First-principles data

r2SCAN with HSE06 band edges predicts that O-site C (CO) in In3PO4 in P6_3, No. 173 (on the 2b lattice site, (x, y, z) = (1/3, 2/3, 0.19)) (remark: further charges may be stable) has a charge-state transition level (-1/-2) referenced to the VBM of 0.81 eV and a charge-state transition level (-1/-2) under the CBM of 0.37 eV. DFT-HSE06 gives a Mo-on-Hf antisite defect (MoHf) in α-HfMo2O8 (2b site (0, 0, 0)) a charge-state transition level (+2/+1) referenced to the VBM of 2.11 eV, a charge-state transition level (+2/+1) under the CBM of 2.56 eV, a charge-state transition level (+1/0) referenced to the VBM of 2.74 eV, a charge-state transition level (+1/0) under the CBM of 1.92 eV, a charge-state transition level (0/-1) referenced to the VBM of 3.60 eV and a charge-state transition level (0/-1) under the CBM of 1.07 eV. r2SCAN with HSE06 band edges gives V vacancy in BaAg2MgV2O8 in P-3 a charge-state transition level (-3/-4) referenced to the VBM of 2.95 eV, a charge-state transition level (-3/-4) under the CBM of 1.48 eV, a charge-state transition level (-4/-5) referenced to the VBM of 4.00 eV and a charge-state transition level (-4/-5) under the CBM of 0.43 eV. r2SCAN+rVV10 with HSE06 band edges gives Mg on Ga's site in GaAlSb2 in R3m a charge-state transition level (0/-1) referenced to the VBM of 0.03 eV and a charge-state transition level (0/-1) under the CBM of 1.02 eV. r2SCAN with HSE06 band edges predicts that La-site Sm (SmLa) in LaY7O12 in C2/c, No. 15 (remark: 4f levels left out) has a charge-state transition level (0/-1) referenced to the VBM of 5.23 eV and a charge-state transition level (0/-1) under the CBM of 0.34 eV. r2SCAN with HSE06 band edges predicts that interstitial H in BiSc(BO3)2 in R-3 has a charge-state transition level (+1/-1) referenced to the VBM of 3.17 eV and a charge-state transition level (+1/-1) under the CBM of 1.96 eV. r2SCAN+rVV10 with HSE06 band edges gives Ca-site La (LaCa) in CaSn2F6 in P-1, No. 2 a charge-state transition level (+1/0) referenced to the VBM of 3.26 eV and a charge-state transition level (+1/0) under the CBM of 1.04 eV. r2SCAN with HSE06 band edges predicts that N-site O (ON) in K3P6N11 in P4_132, No. 213 (crystallographic site 12d, x/a = 0.12, y/b = 0.2, z/c = 0.45) has a charge-state transition level (+1/-1) referenced to the VBM of 3.59 eV and a charge-state transition level (+1/-1) under the CBM of 1.81 eV. r2SCAN with HSE06 band edges gives S-site N (NS) in Sc2SeS2 in Immm, No. 71 a charge-state transition level (0/-1) referenced to the VBM of 0.14 eV and a charge-state transition level (0/-1) under the CBM of 1.98 eV. r2SCAN with HSE06 band edges predicts that a Li vacancy (VLi) in Li7TaO6 in R3, No. 146 (9b site (0.02, 0.73, 0.56)) (remark: further charges may be stable) has a charge-state transition level (0/-1) referenced to the VBM of 1.46 eV and a charge-state transition level (0/-1) under the CBM of 4.64 eV. DFT-HSE06 gives Ge on P's site in Au3SnP7 in P21/m (site 2e at 0.26 0.25 0.71) a charge-state transition level (0/-1) referenced to the VBM of 0.02 eV and a charge-state transition level (0/-1) under the CBM of 0.46 eV. DFT-HSE06 gives interstitial As (As_i) in ordered InAs0.875P0.125 in F-43m, No. 216 a charge-state transition level (+3/+2) referenced to the VBM of 0.09 eV, a charge-state transition level (+3/+2) under the CBM of 0.44 eV, a charge-state transition level (+2/+1) referenced to the VBM of 0.21 eV, a charge-state transition level (+2/+1) under the CBM of 0.32 eV, a charge-state transition level (+1/0) referenced to the VBM of 0.49 eV and a charge-state transition level (+1/0) under the CBM of 0.04 eV. DFT-HSE06 predicts that P on S's site in KNdS2 in R-3m (remark: further charges may be stable; 4f levels left out) has a charge-state transition level (+3/0) referenced to the VBM of 0.99 eV, a charge-state transition level (+3/0) under the CBM of 2.14 eV, a charge-state transition level (0/-1) referenced to the VBM of 1.31 eV and a charge-state transition level (0/-1) under the CBM of 1.81 eV. r2SCAN+rVV10 with HSE06 band edges predicts that a H interstitial (H_i) in SrMg2As2 in P-3m1, No. 164 has a charge-state transition level (+1/-1) referenced to the VBM of 0.83 eV and a charge-state transition level (+1/-1) under the CBM of 1.12 eV. r2SCAN+rVV10 with HSE06 band edges predicts that Si on Al's site in InAl2As3 in Cc (site 4a at 0.0 0.42 1) (remark: further charges may be stable) has a charge-state transition level (+1/-1) referenced to the VBM of 2.00 eV and a charge-state transition level (+1/-1) under the CBM of 0.03 eV. r2SCAN with HSE06 band edges predicts that a H interstitial (H_i) in CsNa8B21O36 in I-4, No. 82 has a charge-state transition level (+1/-1) referenced to the VBM of 3.87 eV and a charge-state transition level (+1/-1) under the CBM of 2.69 eV.